Simulation summary

Q: What does r2SCAN+D3(BJ) give for the (010) surface of Sc6Sb3AsSe2 in C2/m (5.9 Å film)?
A: The surface energy σ is 1.2 J m⁻².

Task: estimate the DFT-PBEsol result for Ba3Lu4O9 in R3 (-1.2% biaxial strain in the (10-10) plane).
Answer: E$_{strain}$ 3.179 meV per atom and mean in-plane stress σ$_∥$ (positive = tensile) -2.702 GPa

Q: What does r2SCAN+rVV10 with HSE06 band edges give for substitutional Fe on the Mg site in BaBi$_2$Mg$_2$ in P$\bar{3}$m1?
A: The trap level E$_t$ − E$_v$ (+1/0) is 0.21 eV, the trap depth E$_c$ − E$_t$ (+1/0) is 0.91 eV, the trap level E$_t$ − E$_v$ (0/−1) is 0.87 eV and the trap depth E$_c$ − E$_t$ (0/−1) is 0.26 eV.

Task: estimate the r2SCAN+rVV10 result for CoSi(100) with a LaCu$_2$(10$\bar{1}$1) overlayer.
Answer: interface separation energy 2.82 J m⁻², shortest film–substrate distance 2.25 Å and CPD -1.46 eV

Task: estimate the rVV10 result for a freestanding sheet of BiSeSn in P3m1 (2L).
Answer: cleavage energy 1.0 J m⁻²

Q: What does DFT (LDA) give for PdTa$_5$ in P$\bar{1}$?
A: The electronic density of states near the Fermi level (within about 0.4 eV) is 0.787 states/eV per atom.

Task: estimate the DFT (r2SCAN) result for Co$_2$In$_5$Sr in Immm.
Answer: logarithmic volume derivative of the magnetic moment 0.98 and modulus of hydrostatic compression 56.2 GPa

Task: estimate the r2SCAN+U result for F$_5$O$_7$V$_4$ in P1.
Answer: Néel transition temperature 6.2 K, mean-field ordering temperature 32 K, Curie–Weiss θ -28 K, energy width of the spin-wave spectrum 18 meV and largest spin-wave velocity 13 km/s

Task: estimate the r2SCAN+rVV10 shifted to the HSE06 gap result for BaIn$_2$P$_2$ in P6$_3$/mmc.
Answer: calculated absorption onset relative to the band gap 0.28 eV, direct-transition absorption onset at α = 10 × 10⁴ cm⁻¹ 2.20 eV, optical absorption coefficient for vertical transitions at a wavelength of 589 nm 5.4 per μm and limiting efficiency of a 0.5-micrometre-thick solar cell based on the direct absorption spectrum 20.7 %

Q: What does r2SCAN+U give for FeO$_6$ScSr$_3$ in R$\bar{3}$c?
A: The magnetic moment per atom is 0.0 μB per atom.

Task: estimate the DFT (r2SCAN) result for CaLa2Ir in R3m (at 4 GPa).
Answer: unit-cell edge length a 4.101 Å, lattice constant c 27.08 Å, crystallographic density D$_x$ 6.441 g cm⁻³, mean nearest-neighbour distance 3.052 Å, minimum first-shell distance around Ir 2.810 Å and longest Ir bond length in the first coordination shell 2.827 Å

Task: estimate the DFT (r2SCAN) result for AlYZn in Pnma.
Answer: stiffness coefficient c$_{11}$ 122 GPa, stiffness coefficient c$_{12}$ 38.6 GPa, stiffness coefficient c$_{13}$ 47.3 GPa, stiffness coefficient c$_{22}$ 158 GPa, stiffness coefficient c$_{23}$ 45.0 GPa and stiffness coefficient c$_{33}$ 142 GPa

In experiments on BaCu2S2 (phase not stated), the band gap is 2.3 eV.
Q: What does GW (G0W0 from PBE) give for BaCu$_2$S$_2$ in I4/mmm?
A: The calculated energy band gap is 0.8 eV.

Q: What does r2SCAN+rVV10 give for melt-quenched amorphous Zn$_{0.4}$In$_{0.28}$Sn$_{0.25}$Ga$_{0.07}$O$_x$ (remark: a learned potential made the glass)?
A: The average Born effective charge of Ga is 2.92 e, the average Born effective charge of In is 3.24 e, the average Born effective charge of O is -2.07 e, the average Born effective charge of Sn is 3.95 e and the average Born effective charge of Zn is 2.15 e.

Q: What does AMSET without the carriers' screening of phonons (r2SCAN's bands fitted to HSE06's, with spin-orbit coupling) give for Mg2InSbN4 in Pmn21?
A: The polar optical phonon (POP) fraction of intrinsic electron scattering at 900 K is 93 %, the n-type power factor anisotropy at 900 K (AMSET, best-axis peak over worst-axis value at the same doping) is 1.2, the peak n-type thermoelectric power factor S²σ at 900 K along the most favorable axis, from AMSET is 5.1 μW/(cm K²), the AMSET n-type conductivity at 900 K for n = 10¹⁹ cm⁻³ is 79 S/cm and the AMSET-calculated mobility at 900 K for an electron concentration of 10¹⁹ cm⁻³ is 49 cm² V⁻¹ s⁻¹.

Task: estimate the DFT (r2SCAN) result for Fe$_3$Zr(11$\bar{2}$6) surface in R$\bar{3}$m.
Answer: surface energy σ 2.4 J m⁻²